Simulation summary

Crystal, Theory, Remark, Interface separation energy [J/m2]
Fm-3m Rh(100) on Fd-3m MgRh2O4(100), r2SCAN+rVV10, this method failed a lab check: work of separation, 2.76
film of bcc W (110) on Ca3SiO (001), r2SCAN+rVV10, this method failed a lab check: work of separation, 1.39